DFT-r2SCAN gives Tl2CO3 (No. 8) a total magnetic moment per atom of 0.00 μB/atom.
DFT-HSE06 gives OsBe2Si (No. 216) a total magnetic moment per atom of 0.00 μB/atom.
DFT-PBEsol gives MgNi3B2 (No. 180) a total magnetic moment per atom of 0.00 μB/atom.
DFT-PBE gives MgGa4 (No. 65) a total magnetic moment per atom of 0.00 μB/atom.
DFT-r2SCAN gives IrP3H6 (No. 155) a total magnetic moment per atom of 0.00 μB/atom.
r2SCAN+U+rVV10 gives K2FeBr4 (I-42m) (remark: the magnetic order is undecided) a total magnetic moment per atom of 0.57 μB/atom.
DFT-HSE06 predicts that RbGaSbH (No. 156) has a total magnetic moment per atom of 0.00 μB/atom.
r2SCAN+rVV10 gives Fr2AgTaSe4 (No. 5) a total magnetic moment per atom of 0.00 μB/atom.
r2SCAN+U gives K2MnPdF6 (No. 123) a total magnetic moment per atom of 0.00 μB/atom.
r2SCAN+rVV10 gives BeInF5 (C2/c) a total magnetic moment per atom of 0.00 μB/atom.
DFT-r2SCAN gives GeIrS (No. 4) a total magnetic moment per atom of 0.00 μB/atom.
r2SCAN+rVV10 predicts that KLi2WO3F3 (R3) has a total magnetic moment per atom of 0.00 μB/atom.
DFT-r2SCAN gives ThPb (No. 225) a total magnetic moment per atom of 0.00 μB/atom.
DFT-r2SCAN gives Ta2NiH2 (No. 82) (remark: the magnetic order is undecided) a total magnetic moment per atom of 0.11 μB/atom.
r2SCAN+rVV10 predicts that CdSc2S4 (No. 227) has a total magnetic moment per atom of 0.00 μB/atom.
DFT-r2SCAN predicts that UPt3 (No. 221) has a total magnetic moment per atom of 0.55 μB/atom.
HSEsol gives KAgTe (No. 129) a total magnetic moment per atom of 0.00 μB/atom.
DFT-PBE gives K3SbS3 (P63) a total magnetic moment per atom of 0.00 μB/atom.
r2SCAN+rVV10 predicts that HfNb6C (I4/mmm) has a total magnetic moment per atom of 0.00 μB/atom.
DFT-r2SCAN gives Mn3Al4Si3N10 (No. 5) a total magnetic moment per atom of 0.00 μB/atom.
DFT-r2SCAN predicts that LuAlF6 (No. 149) has a total magnetic moment per atom of 0.00 μB/atom.
DFT-r2SCAN gives RbAlMo2O8 (No. 164) a total magnetic moment per atom of 0.00 μB/atom.
r2SCAN+rVV10 predicts that PtSnTe (No. 14) has a total magnetic moment per atom of 0.00 μB/atom.
DFT-r2SCAN predicts that BaRh3Pb5 (No. 191) has a total magnetic moment per atom of 0.00 μB/atom.
optB86b-vdW gives Ta2Se (No. 129) a total magnetic moment per atom of 0.00 μB/atom.
DFT-r2SCAN predicts that HoHf3TaC5 (No. 160) (remark: 4f moments left out) has a total magnetic moment per atom of 0.00 μB/atom.
DFT-r2SCAN predicts that CaTh2N2Se2 (R-3m) has a total magnetic moment per atom of 0.00 μB/atom.
DFT-PBE predicts that LaCuZnSbP (No. 156) has a total magnetic moment per atom of 0.00 μB/atom.
DFT-r2SCAN gives K2LuInSe4 (No. 166) a total magnetic moment per atom of 0.00 μB/atom.
DFT-r2SCAN gives K2B2S3O13 (R32) a total magnetic moment per atom of 0.00 μB/atom.
r2SCAN+rVV10 gives RbRa4BaAg2 (No. 123) a total magnetic moment per atom of 0.06 μB/atom.
DFT-r2SCAN predicts that Pd3Ga (No. 139) has a total magnetic moment per atom of 0.00 μB/atom.